{"formula": "Li3SrCuS3", "sg": "R3m", "xc": "r2SCAN", "magnetic moment [μB per formula unit]": 0.00}